First-principles data

With GGA-PBEsol, we obtain for Ag4Au2NbS8Ta [P-4m2, tetragonal] a hole effective mass (harmonic mean over directions) of 0.620 m_0, a Voigt–Reuss–Hill shear modulus of 16.27 GPa, an isotropic Young's modulus in the Voigt–Reuss–Hill (VRH) scheme of 41.91 GPa, an elastic tensor component C11 of 48.29 GPa, an elastic tensor component C12 of 29.37 GPa and an elastic tensor component C13 of 14.64 GPa.
Calculations on PdTe5V [Cmcm, orthorhombic] with r²SCAN+rVV10 yield a DOS at the Fermi level (SOC included) of 0.37 per eV per atom.
Calculations on FeNi7 [Fm-3m, cubic] with phonons alone in PBEsol, with the spins held in order, at 300 K yield an electron-phonon resistivity ρe-ph at room temperature of 2.03 μΩ cm and a phonon-limited electron MFP at room temperature of 66.4 nm.
With GGA-PBEsol, we obtain for Ge4Se3SnTe2 [I4mm, tetragonal] ((110) biaxial strain, ε = +1%) a strain-induced change in total energy of 1.845 meV atom⁻¹ and an avg. in-plane stress (+ = tension) of 1.248 GPa.
Calculations on Ge3MnNi4Y2 [P-4m2, tetragonal] with r²SCAN yield an electron occupation of the 4d subshell per yttrium atom of 2.2, a band center ε_4d − EF of occupied Y states of -2.59 eV, an electron occupation of the 3d subshell per manganese atom of 5.6, a band center ε_3d − EF of occupied Mn states of -3.02 eV, an electron occupation of the 3d subshell per nickel atom of 8.9 and a band center ε_3d − EF of occupied Ni states of -2.12 eV.
With MACE-MPA-0+D3(BJ) (machine-learned potential), we obtain for GeSc2SiTe6 [R3, rhombohedral] a lowest optical-branch frequency at the BZ center (negative for an imaginary mode) of 58.83 1/cm.
Calculations on SbSeSn2 [P4/mmm, tetragonal] with r²SCAN+rVV10 yield a spectral width of the hyperbolic regime of 0.00 eV and a mean imaginary dielectric constant ε₂ due to interband transitions at wavelengths of 800 to 2500 nm of 44.
With r²SCAN with HSE06 band edges, we obtain for a Sr substitutional on Ag in Ag2O9Ti4 [C2/m, monoclinic] (Wyck. 4i, x/a = 0.06, y/b = 0, z/c = 0.16) (remark: further charges may be stable) an E(+1/0) - E_VBM of 2.75 eV and an E_CBM - E(+1/0) of 0.43 eV.
With r²SCAN, we obtain for a Ta substitutional on Hf paired with an Al substitutional on Hf in ordered Hf0.5Zr0.5O2 [Pc, monoclinic] (ordered mixed crystal) a binding energy (> 0 is attractive) for Al_Hf[0] + Ta_Hf[+1] -> (Al_Hf–Ta_Hf)[+1] of 0.25 eV, a binding energy (> 0 is attractive) for Al_Hf[-1] + Ta_Hf[+1] -> (Al_Hf–Ta_Hf)[0] of 0.38 eV, a binding energy (> 0 is attractive) for Al_Hf[-1] + Ta_Hf[0] -> (Al_Hf–Ta_Hf)[-1] of 0.10 eV and a binding energy (> 0 is attractive) for Al_Hf[-1] + Ta_Hf[-1] -> (Al_Hf–Ta_Hf)[-2] of -0.06 eV.
Calculations on SnTe2 [Pa-3, cubic] (initially in the pyrite phase) with TPSS (remark: doubtful) yield a density of electronic states g(E) within roughly 0.4 eV on either side of the Fermi level of 0.542 states/eV per atom.
Calculations on Bi2Ge3Se6 [R3m, rhombohedral] (T = 300 K) with r²SCAN+rVV10 (remark: metallic, and in good metals electrons carry most of the heat; the lattice part leaves out scattering by electrons, so may be too high) yield a phononic part of the thermal conductivity of 1.6 W m⁻¹ K⁻¹, a lattice contribution to thermal conductivity in the isotopically pure limit of 1.6 W m⁻¹ K⁻¹, a phonon thermal conductivity for a grain size of 100 nm of 1.4 W m⁻¹ K⁻¹, a phonon thermal diffusivity of 0.99 mm²/s, a volumetric heat capacity at constant volume of 1.57 MJ/(m³ K) and a heat-capacity-weighted mean anharmonic linewidth relative to frequency (%) of 2.8.
With GGA-PBEsol, we obtain for CaO3Ti [R-3, rhombohedral] (same cell size and shape as CaZrO3) a lowest optical-branch frequency at the BZ center (negative for an imaginary mode) of 155.8 1/cm, a one-third of the trace of the high-frequency dielectric tensor of 4.648, a n_avg (long-wavelength limit, mean over directions) of 2.156 and a birefringence Δn (ne − no) of -0.298. In the lab, unstrained CaO3Ti (Pnma) shows an electronic permittivity of 6 (from n squared). In the lab, unstrained CaO3Ti (perovskite, Pnma) shows a refractive index of 2.34 (at 589 nm). In the lab, unstrained CaO3Ti (perovskite, orthorhombic, Pnma) shows a size of the birefringence of 0.002 (single crystal, at 589 nm).